Simulation summary

Compound	Space group	Case	Theory	Result	experiment
LuTiO₃	Pnma	-	r2SCAN fit to orders, mean field	MFA Curie temperature from a fit to different magnetic orderings 202 K	-
LaYTe	I4/mmm	-	linear response in PBEsol	λe-ph 0.88	-
Ga₂ScN₃	I4̄m2	-	DFT-LDA	me* 0.26 m0	-
MoAs	I4₁md	-	PET-OMAD-S (machine-learned potential)	c44 66.48 GPa; ν_VRH 0.338; polycrystalline P-wave velocity 5.604 km/s; shear sound speed (polycrystalline) 2.774 km/s; Debye characteristic temperature from elastic data 368.8 K	-
I-Cu2WS4	I-42m	-	r2SCAN+rVV10	mass density 4.96 g/cc; energy above the convex hull of competing phases 35 meV per atom; cohesive energy 4.66 eV/atom	-
hcp Al	P6₃/mmc	-	DFT (PBEsol)	phonon contribution to the basal-plane electrical resistivity at 300 K 2.821 micro-ohm cm; c-axis ρe-ph at 300 K 2.433 micro-ohm cm; electron-phonon interaction constant lambda 0.475; electronic MFP λe (T = 300 K) 18.49 nm	Al (fcc, Fm-3m): resistivity 2.65 μΩ cm (300 K), resistivity 2.82 μΩ cm (293 K); Al (phase not stated): electron–phonon coupling constant 0.38 (by McMillan's formula, from Tc and Debye temperature, mu* = 0.1)
Ga₄AlPAs₄ (100)	I4̄m2	8.0-Å-thick slab	DFT-LDA	VBM depth below vacuum 5.27 eV	-
Y2Pd2In	Cmmm	-	r2SCAN meta-GGA	ΔEf -0.90 eV/atom	-
RbNa(BH₄)₂	R3̄m	-	r2SCAN+rVV10	atomic volume 11.1 A^3/atom	-
CsPdCrF₆	I4̄m2	-	DFT (PBE)	ΔEf -2.17 eV/atom	-
GaSe	-	freestanding sheet, bilayer, parallel stacking, Se over Se	r2SCAN+D3(BJ)	interlayer binding energy Eb of the two sheets 0.167 J m-2	-
Ca₃Sc₄Al₅	P4/mmm	-	r2SCAN meta-GGA	ΔEf -0.34 eV/atom	-